Simulation summary

formula  space group  system  method  remark  result  observed
Sn2CuMgP4  I-4  -  DFT-r2SCAN  -  ħω_p (intraband, unscreened) 3.09 eV; minimum unscreened plasma energy over polarizations 2.97 eV; lowest plasmon frequency 16.00 eV; percentage of solar radiation absorbed by an opaque slab 66 %; VLT (10 nm film) 50 %; width of the hyperbolic frequency range 0.00 eV  -
ZnTa2Zr  P4mm  -  DFT-r2SCAN  -  formation enthalpy -0.15 eV/atom  -
ordered Cs0.125Rb0.5K0.375F  R-3m  -  r2SCAN shifted to the HSE06 gap  -  absorption threshold for vertical transitions at α = 1 μm⁻¹ 7.81 eV; computed absorption onset relative to the band gap 0.39 eV; absorption threshold for vertical transitions at α = 10 μm⁻¹ 8.73 eV; direct absorption coefficient at 589 nm 0.00 per μm; ideal solar cell efficiency η (thickness L = 0.5 μm, direct absorption) 0.0 %  -
MnW5V6  Immm  -  DFT-r2SCAN  -  elastic stiffness constant C11 334 GPa; elastic stiffness constant C12 149 GPa; elastic stiffness constant C13 182 GPa; elastic stiffness constant C22 385 GPa; elastic stiffness constant C23 132 GPa; elastic stiffness constant C33 322 GPa  -
CH4LiO3P  P21/c  -  r2SCAN+SOC  -  spin splitting ΔE_VB 0.00 meV; valence-band spin-splitting constant 0.00 eV Å; magnitude of the conduction-band spin splitting 0.00 meV; conduction band spin splitting parameter α_c 0.00 eV Å  -
AuAgFr2Cl6  I4/mmm  -  r2SCAN+rVV10  -  in-plane (ab) hole effective mass 0.48 m_e; m_h* along c 0.52 m_e  -
PdGdSb  P63mc  Mössbauer signal from 121Sb nuclei  DFT-r2SCAN  -  δ(Sb) relative to InSb 1.84 mm/s; quadrupolar coupling constant at the Sb nucleus -2.67 mm/s; EFG tensor eigenvalue V_zz for Sb 6.09 ×10²¹ V/m²; η_Q(Sb) 0.02  -
La4Pd2Ga5  P2/m  -  DFT-r2SCAN  -  abs. cross section per particle volume (small sphere in water, 400–700 nm) 20 μm²/μm³; abs. cross section per particle volume (small sphere in water, 700–1350 nm) 4.9 μm²/μm³  -
Hg4Cd2S5Se  P3m1  -  PET-OMat-S (machine-learned potential)  -  B_0 48 GPa  -
Y8SiTe4S3  R-3m  -  r2SCAN+rVV10  -  nearest-neighbour bond length d(Y–S) 2.77 Å; nearest-neighbour bond length d(Y–Si) 2.78 Å; nearest-neighbour bond length d(Y–Te) 3.11 Å  -
Pd3Y2Si2  C2/m  -  DFT-r2SCAN  -  lightness in the CIE L*a*b* color space 75; redness (a*) 2; CIELAB b* (+ yellow, − blue) 3; C* (CIELAB color) 3  -
RhMoZr6  I4/mmm  -  DFT-PBEsol  -  V/N 19.7 A^3/atom  -
Cr2W  Fd-3m  -  DFT (LDA)  -  frequency of the lowest Γ-point optical mode (negative values denote imaginary frequencies) 96.72 1/cm  -
ordered C2NSBr0.5Cl0.5  Pnma  -  r2SCAN+rVV10 shifted to the HSE06 gap  -  computed absorption onset relative to the band gap 0.11 eV; absorption threshold for vertical transitions at α = 10 μm⁻¹ 2.54 eV; direct absorption coefficient at 589 nm 0.00 per μm; ideal solar cell efficiency η (thickness L = 0.5 μm, direct absorption) 12.1 %  -
ordered In0.25Ga0.75N  Cm  V_Ga center, site at 0.75 0 0.09, multiplicity 2, Wyckoff letter a  r2SCAN with HSE06 band edges  further charges may be stable  (1-/2-) thermodynamic transition level above the valence band edge 1.62 eV; (1-/2-) thermodynamic transition level below the conduction band edge 0.56 eV; (2-/3-) thermodynamic transition level above the valence band edge 2.08 eV; (2-/3-) thermodynamic transition level below the conduction band edge 0.10 eV  -
ordered MgTe0.75Se0.25  P-4m2  hole carriers  HSE06+SOC  -  900 K Seebeck coefficient when doped to 1e+18 carriers per cubic centimeter 706 μV K⁻¹; 900 K Seebeck coefficient when doped to 1e+19 carriers per cubic centimeter 509 μV K⁻¹; 900 K Seebeck coefficient when doped to 1e+20 carriers per cubic centimeter 316 μV K⁻¹; 900 K Seebeck coefficient when doped to 1e+21 carriers per cubic centimeter 147 μV K⁻¹  -
Bi2TeS2  R3m  temperature: 900, bands: hse06, carriers: holes, doping: 19  strained cells' levels (r2SCAN, without spin-orbit coupling)  -  valence-band deformation potential 3.5 eV  -
K6Au2I3Cl  C2/m  -  r2SCAN+rVV10  -  E_hull 58 meV per atom; E_coh 2.83 eV/atom; calculated density 3.78 g/cm^3; spin-orbit-corrected formation energy per atom -1.229 eV/atom  -
SbTe3  P4/mmm  -  r2SCAN+rVV10  -  per-atom electron population of the occupied Te(5p) states 4.0; tellurium 5p band centre (filled states only, Fermi level at zero) -3.54 eV  -
AlCd2AgSe4  I-4  2 GPa  GLLB-SC  -  computed bandgap energy 1.87 eV  -
CsBaVTe4  P21/m  -  r2SCAN+rVV10  -  formation enthalpy -1.09 eV/atom  -
bcc Cu  -  -  DFT-r2SCAN  -  bare plasma frequency ω_pl 9.33 eV; square root of the mean-square Fermi velocity 11.3 ×10⁵ m/s; figure of merit ρ_0λ 6.40 ×10⁻¹⁶ Ω m²  Cu (Fm-3m): plasma energy 8.88 eV (Drude fit to measured dielectric function)
C15H24N2O4  P1  -  r2SCAN+rVV10  -  elastic stiffness constant C44 4.2 GPa; elastic stiffness constant C55 4.2 GPa; elastic stiffness constant C66 8.1 GPa; elastic stiffness constant C14 -1.3 GPa; elastic stiffness constant C15 0.3 GPa; elastic stiffness constant C16 2.9 GPa  -
Au2LaSi2  I4/mmm  -  PET-MAD-S 1.6 (machine-learned potential)  -  formation enthalpy -0.70 eV/atom  -
alpha-SnO  -  Ga_Sn–Ga_Sn complex  DFT-HSE06  -  E_b for Fermi energy at the valence band edge (isolated defects minus complex) 0.77 eV; E_b for Fermi energy at mid-gap (isolated defects minus complex) 0.41 eV; E_b for Fermi energy at the conduction band edge (isolated defects minus complex) -0.18 eV; E_b for neutral defects (isolated defects minus complex) 0.58 eV  -
hexagonal MoSe2 (0001)/rhombohedral Bi2GeTe4 (0001)  -  -  r2SCAN+rVV10  -  interface separation energy 0.272 J/m²; closest atomic contact across the interface 3.57 Å; interface dipole 0.0287 eV  -
SrIrAs  I41md  -  DFT-r2SCAN  -  average QTAIM atomic volume of Sr 17.9 Å³; average QTAIM atomic volume of Ir 27.1 Å³; average QTAIM atomic volume of As 23.0 Å³  -
Sn4RuMn  I422  -  DFT-r2SCAN  -  shear modulus 59.9 GPa; elastic modulus 149 GPa; transverse contraction ratio 0.24; calculated density 8.71 g/cm^3; bulk modulus (K) 96.5 GPa; elastic anisotropy index Aᵁ 0.11  -
ScEuSi2O7  C2  -  DFT-r2SCAN  -  effective electron mass at 26° to the [101] direction 7.9 m_e; m_e* along b 11 m_e  -
cubic CrN  -  N 1s core level  DFT-HSE06  -  electron binding energy with the valence band edge E_v taken as zero 395.29 eV  -
GaZnAg2  I-4m2  -  DFT-PBEsol  -  formation enthalpy -0.03 eV/atom  -
ordered Cs0.5Rb0.5MgSb0.75As0.25  I4mm  -  DFT (LDA)  -  V/N 31.8 A^3/atom  -